Calculated properties

When rock-salt calcium selenide is calculated with LDA+SOC, the cell volume is 195.4 Å³ and the number of formula units Z is 4.
When strontium trisulfide (Aea2, #41) is calculated with HSE06 hybrid DFT, the volume of the unit cell (Z = 4) is 407.3 Å³.
We ran r2SCAN+SOC on Nb6Mg3Ag (Amm2, #38) and found that its unit cell volume is 378.4 Å³, its number of formula units Z is 2 and its volume per atom is 18.92 Å³.
We ran MS1 on Nb2MoIrO8 (Imm2, #44) and found that its volume of the unit cell is 274.7 Å³ and its number of atoms in the cell is 24.